DFT results

monoclinic Ca4PdRh in No. 15
functional: r2SCAN
wavelength at the reflectance minimum: 410 nm
dip reflectivity R_dip: 39 %

Mg2W3O8 in P63mc, temperature: 300
functional: Boltzmann equation in the hybrid HSE06
average lattice thermal conductivity at 300 K from the Boltzmann transport equation (HSE06): 19.41 W m⁻¹ K⁻¹
lowest directional lattice thermal conductivity at 300 K from the Boltzmann transport equation with HSE06: 10.40 W m⁻¹ K⁻¹
κ_L,max/κ_L,min at 300 K (HSE06, BTE): 2.30
phonon ⟨Γ/ω⟩ at 300 K (HSE06, BTE): 0.70 %
fractional contribution of the wave-like channel to κ_ph at T = 300 K (BTE, HSE06 force constants): 1.00 %

hexagonal Dy3FeGaSe7 in No. 173
functional: HSE06
remark: 4f levels left out
computed bandgap: 2.33 eV

triclinic Cl8Fr3Pu2 in No. 2
functional: r2SCAN+U
formation energy per atom: -2.32 eV/atom

monoclinic KP2S6Sb in No. 4
functional: HSE06
κ_L along the highest-κ_L direction (BTE, HSE06, 300 K): 0.46 W m⁻¹ K⁻¹

monoclinic Ba3PtS6Zr in No. 9, point defect K_{Ba}
functional: r2SCAN, against HSE06's band edges
position of the defect's donor level below E_CBM: 1.98 eV
acceptor transition level relative to the valence band maximum: 0.59 eV
ionisation energy of the defect's deepest level with respect to the closer band edge: 0.59 eV
acceptor PL peak energy: 1.67 eV
defect capture barrier E_b (classical): 1.61 eV

tetragonal CoIr3 in No. 139
functional: PBEsol+DMFT
largest long-lived d-shell local moment in the paramagnetic state: 0.499 μB
max. instantaneous d moment: 1.563 μB
effective mass enhancement: 1.331

rhombohedral CsScSeTe in No. 160
functional: r2SCAN
lowest optical phonon frequency at Γ (imaginary shown as negative): 56.05 cm-1
one-third of the trace of the high-frequency dielectric tensor: 6.584
mean long-wavelength refractive index: 2.566